ScCo4Bi (space group No. 216) by DFT (r2SCAN) => volume of the unit cell 347.5 Å³, number of atoms in the cell 24, volume per atom 14.48 Å³
CrB-type MoB by DFT-PBEsol => volume of the conventional unit cell 81.32 Å³, number of atoms in the cell 8
Hf2Cu2PbSiAs2 (space group No. 115) by DFT-PBEsol => unit cell volume 135.2 Å³, number of formula units Z 1
Cs2MgBr4 (space group Pnma) by r2SCAN+rVV10 => volume of the unit cell 1071 Å³, number of formula units Z 4